## Y2AsI2 [P-3m1]
r2SCAN+rVV10 results
energy above the convex hull: 0.0 meV atom⁻¹
cohesive energy E_c: 4.66 eV per atom
electronic DOS g(E_F): 0.29 per eV per atom
bare electronic specific heat coefficient γ: 3.40 mJ/(mol K²)
theoretical density: 5.33 g/cm3
formation enthalpy with spin-orbit coupling: -1.715 eV per atom